Calculated properties

rVV10 gives orthorhombic BN (Fmm2) a cell volume of 72.89 Å³ and a number of atoms in the cell of 8. BLYP gives monoclinic ZrCl4 (P2/c) (remark: it relaxed far from the starting structure) a cell volume V (10 atoms) of 876.5 Å³. PBEsol+D3 predicts that CSe (P213) has a cell volume V (8 atoms) of 132.7 Å³ and a volume per atom of 16.58 Å³. DFT-PBEsol predicts that Au2CuAg5 (I4/mmm) has a conventional cell volume (Z = 2) of 257.9 Å³ and a volume per atom of 16.12 Å³. SevenNet-0+D3(BJ) (machine-learned potential) gives cubic perovskite BaLiF3 a cell volume V (5 atoms) of 64.93 Å³ and a volume per atom of 12.99 Å³. WC gives cubic Cu2Si (Fm-3m) a volume of the unit cell of 164.1 Å³, a number of formula units Z of 4 and a volume per atom of 13.67 Å³. DFT-PBEsol predicts that Pd2BiTe3 (P-3m1) has a cell volume of 295.1 Å³ and a number of atoms in the cell of 12. DFT (r2SCAN) gives cubic SnAlY6C2 (Fm-3m) a volume of the conventional unit cell of 932.2 Å³ and a number of formula units Z of 4. DFT-PBEsol gives trigonal In5BN6 (P3m1) a unit cell volume of 168.1 Å³ and a number of formula units Z of 1. DFT (r2SCAN) gives tetragonal Cu2Zr3 (I4/mmm) a unit cell volume of 184.6 Å³, a number of atoms in the cell of 10 and a volume per atom of 18.46 Å³. DFT-PBEsol gives InGa2AlP2N2 (Pm) a volume of the conventional unit cell of 130.3 Å³, a number of atoms in the cell of 8 and a volume per atom of 16.28 Å³. r²SCAN+U predicts that triclinic CoNiF6 (P-1) has a volume of the unit cell of 90.40 Å³, a number of formula units Z of 1 and a volume per atom of 11.30 Å³. r²SCAN+rVV10 predicts that LiAgGaAlO4 (Pc) has a volume of the unit cell (Z = 2) of 188.8 Å³. DFT (r2SCAN) gives KSr2Si4O10F (P-1) a unit cell volume (Z = 4) of 1025 Å³. DFT (r2SCAN) gives orthorhombic ReCr3B2 (Pma2) a volume of the unit cell of 120.5 Å³ and a number of formula units Z of 2. DFT (r2SCAN) gives YAu2Sb (I4/mmm) a unit-cell volume of 174.5 Å³, a number of atoms in the cell of 8 and a volume per atom of 21.81 Å³.